r2SCAN gives BaPdCu$_{2}$ [R3m] a plasma frequency of 4.82 eV, a rms Fermi velocity of 6.68 ×10⁵ m/s, a resistivity times mean free path of 15.0 ×10⁻¹⁶ Ω m², a lowest plasma frequency of 3.11 eV, a highest plasma frequency of 5.48 eV and a resistivity times mean free path along best axis of 12.0 ×10⁻¹⁶ Ω m².
r2SCAN gives MgAg$_{3}$Zn$_{4}$ [Immm] a plasma frequency of 8.51 eV, a rms Fermi velocity of 13.3 ×10⁵ m/s, a resistivity times mean free path of 9.37 ×10⁻¹⁶ Ω m², a lowest plasma frequency of 8.31 eV, a highest plasma frequency of 8.78 eV and a resistivity times mean free path along best axis of 8.88 ×10⁻¹⁶ Ω m².
r2SCAN gives Ta$_{6}$GaSb [Pm$\bar{3}$] a plasma frequency of 3.83 eV, a rms Fermi velocity of 2.63 ×10⁵ m/s and a resistivity times mean free path of 10.5 ×10⁻¹⁶ Ω m².
r2SCAN gives LaPdGe$_{2}$ [Cmcm] a plasma frequency of 4.21 eV, a rms Fermi velocity of 6.62 ×10⁵ m/s, a resistivity times mean free path of 19.0 ×10⁻¹⁶ Ω m², a lowest plasma frequency of 2.77 eV, a highest plasma frequency of 4.87 eV and a resistivity times mean free path along best axis of 14.8 ×10⁻¹⁶ Ω m².
r2SCAN+rVV10 predicts that KTlAgCl$_{4}$ [Cmcm] has a plasma frequency of 1.84 eV, a rms Fermi velocity of 3.27 ×10⁵ m/s, a resistivity times mean free path of 53.0 ×10⁻¹⁶ Ω m², a lowest plasma frequency of 0.47 eV, a highest plasma frequency of 2.31 eV and a resistivity times mean free path along best axis of 34.8 ×10⁻¹⁶ Ω m².
r2SCAN gives Zr$_{2}$FeAu [P4/mmm] a plasma frequency of 4.26 eV, a rms Fermi velocity of 4.16 ×10⁵ m/s, a resistivity times mean free path of 12.1 ×10⁻¹⁶ Ω m², a lowest plasma frequency of 2.89 eV, a highest plasma frequency of 4.81 eV and a resistivity times mean free path along best axis of 9.79 ×10⁻¹⁶ Ω m².
r2SCAN predicts that LiPa$_{5}$S$_{8}$ [C2] has a plasma frequency of 0.53 eV, a rms Fermi velocity of 0.67 ×10⁵ m/s, a resistivity times mean free path of 129 ×10⁻¹⁶ Ω m², a lowest plasma frequency of 0.44 eV, a highest plasma frequency of 0.64 eV and a resistivity times mean free path along best axis of 95.4 ×10⁻¹⁶ Ω m².
r2SCAN predicts that CoPt$_{4}$Cu$_{5}$ [P$\bar{1}$] has a plasma frequency of 5.02 eV, a rms Fermi velocity of 4.92 ×10⁵ m/s, a resistivity times mean free path of 11.7 ×10⁻¹⁶ Ω m², a lowest plasma frequency of 4.74 eV, a highest plasma frequency of 5.39 eV and a resistivity times mean free path along best axis of 10.2 ×10⁻¹⁶ Ω m².
r2SCAN gives LiAgAl [P3m1] a plasma frequency of 6.22 eV, a rms Fermi velocity of 10.4 ×10⁵ m/s, a resistivity times mean free path of 13.7 ×10⁻¹⁶ Ω m², a lowest plasma frequency of 5.06 eV, a highest plasma frequency of 6.73 eV and a resistivity times mean free path along best axis of 11.8 ×10⁻¹⁶ Ω m².
r2SCAN predicts that V$_{3}$Ru$_{4}$Ga [Pmmm] has a plasma frequency of 3.95 eV, a rms Fermi velocity of 3.06 ×10⁵ m/s, a resistivity times mean free path of 11.0 ×10⁻¹⁶ Ω m², a lowest plasma frequency of 2.31 eV, a highest plasma frequency of 4.64 eV and a resistivity times mean free path along best axis of 8.18 ×10⁻¹⁶ Ω m².
r2SCAN predicts that HfFeZn$_{2}$ [Cmcm] has a plasma frequency of 3.71 eV, a rms Fermi velocity of 3.73 ×10⁵ m/s, a resistivity times mean free path of 14.7 ×10⁻¹⁶ Ω m², a lowest plasma frequency of 3.67 eV, a highest plasma frequency of 3.74 eV and a resistivity times mean free path along best axis of 14.0 ×10⁻¹⁶ Ω m².
r2SCAN gives CaMnNiP2 [I-4m2] a plasma frequency of 3.49 eV, a rms Fermi velocity of 3.97 ×10⁵ m/s, a resistivity times mean free path of 18.9 ×10⁻¹⁶ Ω m², a lowest plasma frequency of 3.16 eV, a highest plasma frequency of 4.07 eV and a resistivity times mean free path along best axis of 12.9 ×10⁻¹⁶ Ω m².
r2SCAN predicts that Nb4Mo2Ga3C3 [C2/c] has a plasma frequency of 3.34 eV, a rms Fermi velocity of 3.64 ×10⁵ m/s, a resistivity times mean free path of 17.5 ×10⁻¹⁶ Ω m², a lowest plasma frequency of 2.11 eV, a highest plasma frequency of 3.87 eV and a resistivity times mean free path along best axis of 13.5 ×10⁻¹⁶ Ω m².
r2SCAN+U gives SrMn2O6 [P-31m] a plasma frequency of 1.04 eV, a rms Fermi velocity of 1.14 ×10⁵ m/s, a resistivity times mean free path of 54.2 ×10⁻¹⁶ Ω m², a lowest plasma frequency of 0.98 eV, a highest plasma frequency of 1.08 eV and a resistivity times mean free path along best axis of 51.4 ×10⁻¹⁶ Ω m².
r2SCAN gives CdIrAsO$_{6}$ [P$\bar{3}$1c] a plasma frequency of 0.74 eV, a rms Fermi velocity of 1.30 ×10⁵ m/s, a resistivity times mean free path of 126 ×10⁻¹⁶ Ω m², a lowest plasma frequency of 0.06 eV, a highest plasma frequency of 0.91 eV and a resistivity times mean free path along best axis of 84.0 ×10⁻¹⁶ Ω m².
r2SCAN gives LaRh6GeSi3 [P-6m2] a plasma frequency of 3.29 eV, a rms Fermi velocity of 4.39 ×10⁵ m/s, a resistivity times mean free path of 21.2 ×10⁻¹⁶ Ω m², a lowest plasma frequency of 2.99 eV, a highest plasma frequency of 3.82 eV and a resistivity times mean free path along best axis of 16.4 ×10⁻¹⁶ Ω m².
r2SCAN gives UIr$_{2}$Ge$_{2}$ [P4/nmm] a plasma frequency of 2.75 eV, a rms Fermi velocity of 2.88 ×10⁵ m/s, a resistivity times mean free path of 21.6 ×10⁻¹⁶ Ω m², a lowest plasma frequency of 1.62 eV, a highest plasma frequency of 3.16 eV and a resistivity times mean free path along best axis of 16.9 ×10⁻¹⁶ Ω m².
r2SCAN predicts that CaCu$_{2}$ZnSi [Imm2] has a plasma frequency of 5.61 eV, a rms Fermi velocity of 7.38 ×10⁵ m/s, a resistivity times mean free path of 12.5 ×10⁻¹⁶ Ω m², a lowest plasma frequency of 4.69 eV, a highest plasma frequency of 6.65 eV and a resistivity times mean free path along best axis of 9.64 ×10⁻¹⁶ Ω m².
r2SCAN gives LaSc$_{2}$Ag$_{2}$ [P4/mbm] a plasma frequency of 2.17 eV, a rms Fermi velocity of 2.24 ×10⁵ m/s, a resistivity times mean free path of 26.1 ×10⁻¹⁶ Ω m², a lowest plasma frequency of 2.09 eV, a highest plasma frequency of 2.31 eV and a resistivity times mean free path along best axis of 24.1 ×10⁻¹⁶ Ω m².
r2SCAN gives Ca3Ag7Al2 [R-3m] a plasma frequency of 4.27 eV, a rms Fermi velocity of 6.07 ×10⁵ m/s, a resistivity times mean free path of 18.0 ×10⁻¹⁶ Ω m², a lowest plasma frequency of 3.93 eV, a highest plasma frequency of 4.87 eV and a resistivity times mean free path along best axis of 14.5 ×10⁻¹⁶ Ω m².
r2SCAN predicts that Y$_{2}$HfPd$_{9}$ [P4/mmm] has a plasma frequency of 4.01 eV, a rms Fermi velocity of 6.53 ×10⁵ m/s, a resistivity times mean free path of 21.5 ×10⁻¹⁶ Ω m², a lowest plasma frequency of 4.00 eV, a highest plasma frequency of 4.02 eV and a resistivity times mean free path along best axis of 20.4 ×10⁻¹⁶ Ω m².
r2SCAN predicts that MoCrNiRh [Pmmm] has a plasma frequency of 5.13 eV, a rms Fermi velocity of 4.40 ×10⁵ m/s, a resistivity times mean free path of 9.15 ×10⁻¹⁶ Ω m², a lowest plasma frequency of 4.63 eV, a highest plasma frequency of 5.65 eV and a resistivity times mean free path along best axis of 8.17 ×10⁻¹⁶ Ω m².
r2SCAN gives Ta$_{2}$NbMn$_{3}$ [P4/mmm] a plasma frequency of 4.54 eV, a rms Fermi velocity of 6.70 ×10⁵ m/s, a resistivity times mean free path of 16.4 ×10⁻¹⁶ Ω m², a lowest plasma frequency of 4.48 eV, a highest plasma frequency of 4.64 eV and a resistivity times mean free path along best axis of 15.4 ×10⁻¹⁶ Ω m².
r2SCAN predicts that Ca$_{8}$Fe$_{3}$N$_{8}$ [C2/m] has a plasma frequency of 0.96 eV, a rms Fermi velocity of 2.19 ×10⁵ m/s, a resistivity times mean free path of 121 ×10⁻¹⁶ Ω m², a lowest plasma frequency of 0.61 eV, a highest plasma frequency of 1.17 eV and a resistivity times mean free path along best axis of 80.3 ×10⁻¹⁶ Ω m².